monoclinic MnNa$_3$O$_6$Y$_2$ [C2/m, monoclinic] / r²SCAN+U / volume of the unit cell (24 atoms) 305.5 Å³ / volume per atom 12.73 Å³
tetragonal Pt$_3$Rh$_5$ [P4/mmm, tetragonal] / DFT (r2SCAN) / unit cell volume (8 atoms) 114.6 Å³
trigonal C$_3$HfMo$_2$Nb$_3$ [P3m1, trigonal] / PET-OMat-S (machine-learned potential) / unit cell volume 125.8 Å³ / number of formula units Z 1
orthorhombic Pd$_6$Se [Pnma, orthorhombic] / DFT (r2SCAN) / unit cell volume (28 atoms) 446.6 Å³ / volume per atom 15.95 Å³
cubic CoCrSiTi [F$\bar{4}$3m, cubic] / DFT (r2SCAN) (remark: doubtful: the run may have ended in a false, metastable or unconverged electronic or spin state) / cell volume 207.5 Å³ / number of formula units Z 4
ZrFe2Cu [R3m] / DFT (r2SCAN) / unit-cell volume (hexagonal axes, 36 atoms) 513.7 Å³
rhombohedral LuN$_2$Sc [R$\bar{3}$m, rhombohedral] / PBE0 / unit cell volume (hexagonal axes, Z = 3) 148.4 Å³ / volume per atom 12.37 Å³
cubic BiLa$_3$ [Pm$\bar{3}$m, cubic] / DFT (r2SCAN) / conventional cell volume (Z = 1) 130.2 Å³
ScBi2AlO6 [R3] / MACE-MPA-0 (machine-learned potential) (remark: doubtful: it relaxed to a cell whose proportions differ from the given one's by over 8%) / unit cell volume (hexagonal axes) 530.0 Å³ / number of formula units Z 3 / volume per atom 17.67 Å³
rock-salt KCl [Fm-3m] / PET-MAD-S 1.6 (machine-learned potential) / unit-cell volume 248.6 Å³ / number of atoms in the cell 8
tetragonal Ag$_{10}$HfTi [I4/mmm, tetragonal] / r²SCAN+rVV10 / unit cell volume 413.4 Å³ / number of formula units Z 2 / volume per atom 17.22 Å³
monoclinic Al$_2$Sn$_3$Sr$_2$ [C2/m, monoclinic] / DFT (r2SCAN) / unit cell volume 389.0 Å³ / number of atoms in the cell 14
monoclinic HNaTe [C2, monoclinic] / DFT (r2SCAN) (remark: doubtful) / cell volume 377.2 Å³ / number of formula units Z 4
Sr3CaMn2FeO10 [I4mm] / r²SCAN+U / volume of the conventional unit cell (Z = 2) 397.1 Å³
tetragonal AuMgPd$_6$ [P4/mmm, tetragonal] / SevenNet-0 (machine-learned potential) / cell volume V (Z = 1) 128.2 Å³
tetragonal O$_6$SrTa$_2$ [P4/mmm, tetragonal] / DFT (r2SCAN) / conventional cell volume (9 atoms) 123.3 Å³ / volume per atom 13.70 Å³
Sr4GaSi3 [Pmm2] / DFT (r2SCAN) / unit cell volume (Z = 1) 228.6 Å³
IrRhZnGa [F-43m] / vdW-DF2 / volume of the conventional unit cell (16 atoms) 243.7 Å³
tetragonal AgInSe [P4/mmm, tetragonal] / DFT (PBE) / unit cell volume 86.72 Å³ / number of atoms in the cell 3
CdCuPb2O4 [I4mm] / r²SCAN+rVV10 / unit cell volume 798.3 Å³ / number of formula units Z 6 / volume per atom 16.63 Å³
tetragonal BiNbO$_7$PbZr [P4$_1$, tetragonal] / r²SCANh / unit cell volume (44 atoms) 634.9 Å³
triclinic Ag$_3$AuO$_6$ [P1, triclinic] / MACE-MPA-0 (machine-learned potential) / cell volume V 137.5 Å³ / number of atoms in the cell 10
monoclinic ordered ScTa$_{0.5}$Nb$_{0.5}$O$_4$ [C2, monoclinic] / MACE-MPA-0 (machine-learned potential) / volume of the unit cell (24 atoms) 273.9 Å³
tetragonal MnPd$_{14}$Ta [P4/mmm, tetragonal] / DFT (r2SCAN) / unit-cell volume 240.0 Å³ / number of atoms in the cell 16 / volume per atom 15.00 Å³
orthorhombic Gd$_2$Ni$_2$O$_5$ [Cmcm, orthorhombic] / r²SCAN+U / volume of the unit cell (Z = 4) 514.4 Å³
tetragonal MoO$_{12}$W$_3$ [P4mm, tetragonal] / PET-MAD-S 1.6 (machine-learned potential) / unit cell volume 223.6 Å³ / number of formula units Z 1
Ti3Cr2C2N3 [I4mm] / DFT (PBEsol) / unit-cell volume (Z = 2) 181.6 Å³
orthorhombic Fe$_2$MnSi$_3$ [Cmmm, orthorhombic] / PET-OMat-S (machine-learned potential) / unit cell volume (Z = 2) 159.1 Å³ / volume per atom 13.26 Å³
trigonal AlIr$_2$Sn$_2$ [P$\bar{3}$m1, trigonal] / vdW-DF2 (remark: doubtful: it relaxed to a cell whose proportions differ from the given one's by over 8%) / unit cell volume (Z = 1) 105.9 Å³
tetragonal Hf$_2$SSeSi$_2$ [P4mm, tetragonal] / PET-OMAD-S (machine-learned potential) / cell volume 101.6 Å³ / number of formula units Z 1 / volume per atom 16.93 Å³
Nb4C3N [Fmm2] / DFT (r2SCAN) / volume of the unit cell 364.1 Å³ / number of formula units Z 4 / volume per atom 11.38 Å³
monoclinic FITl [C2/m, monoclinic] / rev-vdW-DF2 / unit cell volume (Z = 8) 725.0 Å³